First-principles data

[RPBE] BiMg2VO6 in Pnma (remark: of the electrons alone, at long wavelengths): refractive index = 1.95, birefringence = 0.186